{"formula": "P-3m1 CaMg2As2(0001) on F-43m GaSb(111)A", "xc": "r2SCAN+rVV10 with HSE06 band edges", "valence band step from the substrate to the film [eV]": -0.75, "conduction band step from the substrate to the film [eV]": 0.48}
{"formula": "Sr2Ge(100) (Pnma) grown on ScAlN2(010) (Pmc21) [wurtzite (10-10)]", "xc": "r2SCAN+rVV10 with HSE06 band edges", "valence band step from the substrate to the film [eV]": 2.24, "conduction band step from the substrate to the film [eV]": -1.18}
{"formula": "ZnSe(110) (F-43m) grown on BaSrTi2O6(100) (I4mm) [perovskite (110)]", "xc": "r2SCAN+rVV10 with HSE06 band edges", "valence band step from the substrate to the film [eV]": 2.72, "conduction band step from the substrate to the film [eV]": 1.76}
{"formula": "AlInAs2(112) (P-4m2) [zincblende (110)] grown on Lu2O3(110) (Ia-3)", "xc": "r2SCAN+rVV10 with HSE06 band edges", "valence band step from the substrate to the film [eV]": 2.39, "conduction band step from the substrate to the film [eV]": -1.93}
{"formula": "P4/nmm PbBrF(001) on F-43m HfPdSn(100)", "xc": "r2SCAN+rVV10 with HSE06 band edges", "valence band step from the substrate to the film [eV]": -2.86}
{"formula": "Ta2O5(100) (C2/c) grown on Bi2MgO6(101) (P42/mnm)", "xc": "r2SCAN+rVV10 with HSE06 band edges", "valence band step from the substrate to the film [eV]": 0.20, "conduction band step from the substrate to the film [eV]": 3.82}
{"formula": "CdO(100) (Fm-3m) grown on SiO2(001) (I-42d)", "xc": "r2SCAN+rVV10 with HSE06 band edges", "valence band step from the substrate to the film [eV]": 1.64, "conduction band step from the substrate to the film [eV]": -5.30}
{"formula": "GeO2(100) (P42/mnm) grown on PbSb2O6(10-11) (P-31m)", "xc": "r2SCAN+rVV10 with HSE06 band edges", "valence band step from the substrate to the film [eV]": -1.47, "conduction band step from the substrate to the film [eV]": -0.94}
{"formula": "TeO2(101) (P41212) grown on Ga2O3(0001) (R-3c)", "xc": "r2SCAN+rVV10 with HSE06 band edges", "valence band step from the substrate to the film [eV]": -0.19, "conduction band step from the substrate to the film [eV]": -0.70}
{"formula": "InPO4(011) (Cmcm) grown on Si3Ge(110) (P-4m2) [diamond structure (100)]", "xc": "r2SCAN+rVV10 with HSE06 band edges", "valence band step from the substrate to the film [eV]": -3.56, "conduction band step from the substrate to the film [eV]": 0.146}
{"formula": "R-3m KPrTe2(10-14) on Fm-3m MgO(100)", "xc": "r2SCAN+rVV10 with HSE06 band edges", "remark": "4f levels left out", "valence band step from the substrate to the film [eV]": 2.33, "conduction band step from the substrate to the film [eV]": -2.76}
{"formula": "LaAsTe(100) (Pnma) grown on CuI(10-10) (P63mc)", "xc": "r2SCAN+rVV10 with HSE06 band edges", "valence band step from the substrate to the film [eV]": 1.34, "conduction band step from the substrate to the film [eV]": -0.80}
{"formula": "P-3m1 Pr2O3(0001) on P63/mmc MoSe2(0001)", "xc": "r2SCAN+rVV10 with HSE06 band edges", "remark": "4f levels left out", "valence band step from the substrate to the film [eV]": -1.44, "conduction band step from the substrate to the film [eV]": 2.36}
{"formula": "CaF2(110) (Fm-3m) grown on CdSe(110) (F-43m)", "xc": "r2SCAN+rVV10 with HSE06 band edges", "valence band step from the substrate to the film [eV]": -3.63, "conduction band step from the substrate to the film [eV]": 4.48}
{"formula": "Ca3GeO(110) (Imma) grown on CaF2(111) (Fm-3m), fit 3", "xc": "r2SCAN+rVV10 with HSE06 band edges", "valence band step from the substrate to the film [eV]": 7.77, "conduction band step from the substrate to the film [eV]": -1.11}
{"formula": "F-43m AlAs(110) on I-42d CuAlSe2(110), fit 3", "xc": "r2SCAN+rVV10 with dielectric-dependent hybrid r2SCAN band edges", "remark": "this method missed its lab check", "valence band step from the substrate to the film [eV]": 0.20, "conduction band step from the substrate to the film [eV]": -0.12}